Computed values

BaNbB4 (space group P6/mmm) by PBEsol+DMFT => Sommerfeld coefficient γ 4.506 mJ/(mol K²)
NaMoCl6 (space group R-3, rhombohedral), ε_[0001] = +1%, uniaxial by PBEsol+DMFT => Sommerfeld coefficient γ 51.368 mJ/(mol K²)
W2Ir3Co3 (space group P-6m2, hexagonal), ε_biax = -0.75% in the (11-20) plane by PBEsol+DMFT => Sommerfeld coefficient γ 24.088 mJ/(mol K²)
ZrTiAu (space group Imma, orthorhombic) by PBEsol+DMFT => Sommerfeld coefficient γ 11.355 mJ/(mol K²)
VPt2S6 (space group C2/m, monoclinic), using the SnPt2S6 cell parameters by PBEsol+DMFT => Sommerfeld coefficient γ 44.568 mJ/(mol K²)
YRhPO (space group P4/nmm, tetragonal) by PBEsol+DMFT => Sommerfeld coefficient γ 6.908 mJ/(mol K²)
V5CrPd2 (space group P-4m2, tetragonal) by PBEsol+DMFT => Sommerfeld coefficient γ 57.816 mJ/(mol K²)
FeNiZn4CdAg (space group Pmm2), 2 + 2 superlattice by PBEsol+DMFT => Sommerfeld coefficient γ 59.152 mJ/(mol K²)
NiPt3 (space group P4/mmm, tetragonal) by PBEsol+DMFT (remark: not the ground state) => Sommerfeld coefficient γ 21.092 mJ/(mol K²)
Ti6ZnGa (space group Pm-3, cubic) by PBEsol+DMFT => Sommerfeld coefficient γ 10.968 mJ/(mol K²)
W2TiSiC4 (space group P3m1, trigonal), ε_biax = +2% in the (0001) plane by PBEsol+DMFT => Sommerfeld coefficient γ 10.912 mJ/(mol K²)
Co4Cu3 (space group I4/mmm, tetragonal), ε_[100] = -1%, uniaxial by PBEsol+DMFT => Sommerfeld coefficient γ 94.36 mJ/(mol K²)
ScTiPbN (space group P-3m1, trigonal), ordered, space group P-3m1, 0% unlike pairs by PBEsol+DMFT => Sommerfeld coefficient γ 5.824 mJ/(mol K²)
V2MoAl (space group P4_2/mmc, tetragonal) by PBEsol+DMFT => Sommerfeld coefficient γ 16.276 mJ/(mol K²)
PtNiAl2 (space group P4/mmm, tetragonal), ordered, space group P4/mmm, 67% unlike pairs by PBEsol+DMFT => Sommerfeld coefficient γ 3.992 mJ/(mol K²)
NdCoAsO (space group P4/nmm) by PBEsol+DMFT => Sommerfeld coefficient γ 11.936 mJ/(mol K²)